Task: estimate the r2SCAN+rVV10 result for ScTi3Sb4 (No. 164).
Answer: conventional cell volume (Z = 1) 181.7 Å³

Task: estimate the r²SCAN result for Ca2LuS3 (No. 164).
Answer: conventional cell volume (Z = 1) 129.3 Å³

Task: estimate the PET-OMAD-S (machine-learned potential) result for Mg2AsBr (P-6m2).
Answer: conventional cell volume 102.6 Å³ and number of formula units Z 1

Task: estimate the SevenNet-0 (machine-learned potential) result for LiNbO3-type lithium tantalate.
Answer: conventional cell volume (hexagonal axes) 326.5 Å³, number of atoms in the cell 30 and volume per atom 10.88 Å³

Q: What does PET-OMat-S (machine-learned potential) give for Sb (I41/amd)?
A: The conventional cell volume (4 atoms) is 117.9 Å³ and the volume per atom is 29.47 Å³.

Task: estimate the LAK result for PbPtN (No. 131).
Answer: conventional cell volume 123.8 Å³ and number of formula units Z 2

Q: What does r²SCAN give for La2Cd3Sn3O12 (No. 2)?
A: The conventional cell volume is 265.8 Å³ and the number of atoms in the cell is 20.

Q: What does r²SCAN give for VO (Pbcm)?
A: The conventional cell volume (8 atoms) is 77.44 Å³.

Task: estimate the MACE-MPA-0+D3(BJ) (machine-learned potential) result for cubic lead titanate (No. 221).
Answer: conventional cell volume (Z = 1) 61.61 Å³

Q: What does GGA-PBEsol give for Zr4NiPdGe2Si2 (Cm)?
A: The conventional cell volume is 331.8 Å³, the number of atoms in the cell is 20 and the volume per atom is 16.59 Å³.

Q: What does PET-OMAD-S (machine-learned potential) give for SiIn (I-4m2)?
A: The conventional cell volume (4 atoms) is 83.00 Å³.

Task: estimate the r2SCAN+rVV10 result for LaGa2P3 (No. 11).
Answer: conventional cell volume 258.2 Å³, number of atoms in the cell 12 and volume per atom 21.52 Å³

Task: estimate the r²SCAN result for Tl2BaRuF8 (No. 10).
Answer: conventional cell volume 223.0 Å³ and number of atoms in the cell 12

Task: estimate the r2SCAN+U result for TiGeVO6 (No. 102).
Answer: conventional cell volume (18 atoms) 177.7 Å³

Q: What does r²SCAN give for CsSn2Br5 (No. 140)?
A: The conventional cell volume (Z = 4) is 1148 Å³.

Task: estimate the PET-OMAD-S+D3(BJ) (machine-learned potential) result for Ga2Te4Se (No. 12).
Answer: conventional cell volume 376.4 Å³ and number of formula units Z 2

Task: estimate the PBE+D3(BJ) result for InGa3Te4 (P3m1).
Answer: conventional cell volume 495.7 Å³ and number of atoms in the cell 16

Task: estimate the GGA-PBE result for Y2AgCuCl8 (No. 81).
Answer: conventional cell volume 347.7 Å³, number of atoms in the cell 12 and volume per atom 28.97 Å³

Q: What does r2SCAN+rVV10 give for Hg3Te2I2 (No. 199)?
A: The conventional cell volume (28 atoms) is 997.1 Å³.

Q: What does GGA-PBEsol give for TaIrO4 (No. 47)?
A: The conventional cell volume is 134.8 Å³ and the number of formula units Z is 2.

Task: estimate the PET-OMat-S (machine-learned potential) result for NiSbSe (No. 31).
Answer: conventional cell volume 119.1 Å³, number of atoms in the cell 6 and volume per atom 19.85 Å³

Q: What does PBE+U give for Ni2In3V3O14 (P31m)?
A: The conventional cell volume is 322.7 Å³, the number of atoms in the cell is 22 and the volume per atom is 14.67 Å³.

Task: estimate the GGA-PBEsol result for Ni3AuSn2 (P63/mmc).
Answer: conventional cell volume (12 atoms) 194.8 Å³

Q: What does DFT-LDA give for GaAlN2 (P3m1)?
A: The conventional cell volume is 128.3 Å³ and the number of atoms in the cell is 12.

Task: estimate the BEEF-vdW result for Ba2ScO3Cl (No. 129).
Answer: conventional cell volume (Z = 2) 272.5 Å³

Task: estimate the PET-OMat-S (machine-learned potential) result for Ni9InSn2 (No. 123).
Answer: conventional cell volume 155.2 Å³ and number of formula units Z 1

Q: What does r2SCAN+U give for ZnV2O4 (No. 1)?
A: The conventional cell volume is 601.4 Å³ and the number of formula units Z is 8.

Q: What does BLYP give for Sr2CaZn3 (No. 123)?
A: The conventional cell volume is 170.2 Å³ and the number of atoms in the cell is 6.

Task: estimate the optB86b-vdW result for Sr3Ir (No. 62).
Answer: conventional cell volume 545.1 Å³ and number of formula units Z 4

Task: estimate the r²SCAN result for Sr2MgWO6 (strontium magnesium tungstate) (No. 12).
Answer: conventional cell volume (20 atoms) 247.4 Å³ and volume per atom 12.37 Å³

Q: What does SG4 give for Sr3CaS3O (P4/mmm)?
A: The conventional cell volume is 190.5 Å³ and the number of formula units Z is 1.

Task: estimate the r²SCAN result for cubic antiperovskite Ba3SnO.
Answer: conventional cell volume 163.5 Å³, number of atoms in the cell 5 and volume per atom 32.70 Å³